First-principles data

AlCuTe2 (I-42d, no. 122), temperature: 300
functional: DFT (PBEsol)
lattice thermal conductivity along c at 300 K by the Boltzmann equation in PBEsol: 11.67 W/(m K)
measured: thermal conductivity = 0.032 W/(cm K) (chalcopyrite)